First-principles data

When Cl3HK6 (P3m1) is calculated with r2SCAN+rVV10, the volume per atom is 36.5 Å³/atom. When CsLiWO4 (caesium lithium tungstate) (P31c) is calculated with HSE06, the theoretical E_g (direct) is 6.40 eV. When Se2TlY (R-3m) is calculated with r2SCAN+rVV10, the hole effective mass in the heaviest direction is 0.44 mₑ, the splitting between the top two valence bands at the VBM is 1.12 eV, the minimum CB to CB+1 separation ΔE_min around the CBM is 0.00 eV, the smallest energy separation to the next band among states near the valence band maximum is 1.03 eV and the mean effective mass m* of the heavier charge carrier is 0.79 mₑ. We ran vdW-DF3-opt2 on BrHLa (R-3m) and found that its ionisation energy of a free-standing layer is 3.89 eV, its vacuum level difference across the freestanding monolayer is 0.00 eV, its theoretical ΔE_g (free-standing 1L − bulk) is 0.00 eV, its net magnetic moment per unit area of a freestanding monolayer is 0 μB per nm² and its exfoliation energy normalised by in-plane area is 14.2 meV/Å^2. We ran r2SCAN on B10Ca3Mn2 (P2/m) and found that its E_f is -0.30 eV per atom. When CoNi2B2 (C2/m) is calculated with r2SCAN, the mass density is 7.83 g/cm3, the signed distance to the hull of all other phases (positive above) is 47 meV per atom, the E_coh per atom is 5.52 eV per atom and the DOS at the Fermi level is 0.47 per eV per atom. When a freestanding sheet of Br3Cl3Ti2 (Cm) (2-layer) is calculated with PBE+D3(BJ), the cleaving energy is 0.24 J m-2. We ran MACE-MPA-0 (machine-learned potential) on TaNbCN (Pmm2) and found that its bulk modulus B is 316 GPa.